Computed values

NaCl (sodium chloride) by DFT (LDA) → average linear thermal expansion coefficient at 300 K 32.64 10⁻⁶/K, Gruneisen gamma at 300 K 1.639, Cp at 300 K 49.72 J/(mol K), absolute entropy at 298.15 K 68.12 J/(mol K); vs measured: linear thermal expansion coefficient 40.4 10⁻⁶/K (293 K), Grüneisen parameter 1.56, heat capacity 50.51 J/(mol K) (298 K), standard entropy 72.33 J/(mol K) (298 K)
Au2Al3Ga (space group Pn-3m) by PET-OMAD-S (machine-learned potential) → average linear thermal expansion coefficient at 300 K 12.13 10⁻⁶/K, Gruneisen gamma at 300 K 1.668, Cp at 300 K 141.96 J/(mol K), absolute entropy at 298.15 K 199.26 J/(mol K)
cubic Ba2CoNbO6 (space group Fm-3m) by PBEsol, quasi-harmonic to first order, at constant pressure → Cp at 300 K (PBEsol) 203 J/(mol K)
wurtzite zinc sulfide (ZnS) (space group P6_3mc) by PET-OMAD-S (machine-learned potential) → absolute entropy at 298.15 K 58.72 J/(mol K); vs measured: ZnS (sphalerite, F-43m): standard entropy 57.7 J/(mol K) (298.15 K)
K4HF3 (space group Pm-3m) by DFT-PBEsol → mean electronic dielectric constant ε∞ 2.215, average linear thermal expansion coefficient at 300 K 34.35 10⁻⁶/K, Gruneisen gamma at 300 K 1.538, Cp at 300 K 185.20 J/(mol K), absolute entropy at 298.15 K 250.16 J/(mol K), n_avg (long-wavelength limit, mean over directions) 1.488
CaRu2P2 (space group I4/mmm) by PET-OMAD-S (machine-learned potential) → wavenumber of the lowest-lying optical phonon at the Brillouin zone centre (negative if imaginary) 163.6 1/cm, average linear thermal expansion coefficient at 300 K 10.44 10⁻⁶/K, Gruneisen gamma at 300 K 1.335, Cp at 300 K 111.45 J/(mol K), absolute entropy at 298.15 K 126.45 J/(mol K)
tetragonal LiAgTe (space group P4/nmm) by r²SCAN+rVV10, quasi-harmonic to first order, at constant pressure, with the electrons' part, if any → Cp(300 K) from r2SCAN 76.8 J/(mol K)
tetragonal LiTl2CuS2 (space group P-4m2), element: Cu by a learned potential, harmonic, on a structure that the potential relaxed and DFT didn't → upper-to-lower edge frequency ratio of the lowest phonon band gap (machine-learning potential, 1 if no gap) 1.21, zero-point energy from a machine-learned potential 29.9 meV per atom, vibrational entropy at 298 K from a machine-learning potential 247.8 J/(mol K), Cu phonon band center (MLIP) 101 1/cm, √⟨u²⟩ per Cartesian direction for Cu at T = 298 K (machine-learned force field) 0.158 Å